DFT results

PBEsol gives Fe5Co4Pd (space group P4/m) (remark: another spin order may be lower) a magnetic moment of 21.09 μB/formula unit.
PBEsol gives orthorhombic perovskite HoGaO3 (remark: 4f moments left out) a magnetic moment of 0.00 μB/formula unit.
HSEsol gives In4C4PH12ClF12 (space group F-43m) a magnetic moment of 0.00 μB/formula unit.
r2SCAN predicts that Ba4Ta2O9 (space group P321) has a magnetic moment of 0.00 μB/formula unit.
r2SCAN predicts that InZr2N3 (space group R-3m, rhombohedral) has a magnetic moment of 0.00 μB/formula unit.
r2SCAN+rVV10 gives Cs2CoO2 (space group I4/mmm, tetragonal) a magnetic moment of 0.00 μB/formula unit.
r2SCAN gives ZrRu2B (space group Fm-3m) a magnetic moment of 0.00 μB/formula unit.
r2SCAN predicts that PdF2-type magnesium fluoride has a magnetic moment of 0.00 μB/formula unit.
HSE06 gives Al5H6C3(PO4)5 (space group P21) a magnetic moment of 0.00 μB/formula unit.
PBE+D3 predicts that Ba2YCu4O8 (space group Cmmm) has a magnetic moment of 0.00 μB/formula unit.
r2SCAN predicts that RuGe63 (space group P-43m) has a magnetic moment of 0.00 μB/formula unit.
r2SCAN+U gives RbScPuCl6 (space group P-31c, trigonal) a magnetic moment of 6.00 μB/formula unit.
PBE gives YbNi4Si (space group Cmmm) a magnetic moment of 0.00 μB/formula unit.
PBE predicts that NaYBr4 (space group P2/m, monoclinic) has a magnetic moment of 0.00 μB/formula unit.
r2SCAN gives RbPbNb3WO12 (space group R3m, rhombohedral) a magnetic moment of 0.00 μB/formula unit.
PBE predicts that SbOF (space group C2221) has a magnetic moment of 0.00 μB/formula unit.
PBE gives CaFe2Te4 (space group Imma, orthorhombic) a magnetic moment of 0.00 μB/formula unit.
r2SCAN+rVV10 predicts that FePtAuCu (space group I-4m2) (remark: another spin order may be lower) has a magnetic moment of 3.79 μB/formula unit.
PBEsol predicts that L21 Co2TiAl has a magnetic moment of 0.97 μB/formula unit.
r2SCAN+rVV10 predicts that tungsten difluoride dioxide (WO2F2) (space group P2_12_12_1, orthorhombic) has a magnetic moment of 0.00 μB/formula unit.
r2SCAN predicts that YNiSi3 (space group Cmmm, orthorhombic) has a magnetic moment of 0.00 μB/formula unit.
PBEsol gives BaPdAl (space group P2_13, cubic) a magnetic moment of 0.00 μB/formula unit.
r2SCAN predicts that calcium tungstate (CaWO4) (space group I4_1/a, tetragonal) has a magnetic moment of 0.00 μB/formula unit.
HSE06+D3 gives Ag2ZnCoS3 (space group Cc) a magnetic moment of 0.00 μB/formula unit.